With PBEsol+DMFT, we obtain for Ta3Ni [Pm-3n] an electronic heat capacity coefficient γ of 8.596 mJ/(mol K²).
Calculations on CaSbS$_{3}$ [No. 62] with r2SCAN meta-GGA yield an energy above hull of 104 meV/atom, a cohesive energy of 3.74 eV/atom, a states at Fermi level of 0.21 per eV per atom, an unenhanced Sommerfeld coefficient of 2.50 mJ/(mol K²), a density of 3.90 g/cm³ and a formation energy with spin-orbit coupling of -1.033 eV/atom.